Within r2SCAN+rVV10, the (10-10) β-CuI surface [P63mc, #186] (terminated by CuI over CuI, from the bulk band edges) is found to have a surface ionization energy of 4.8 eV. As measured, CuI (F-43m) has a surface ionisation energy of 5.2 eV.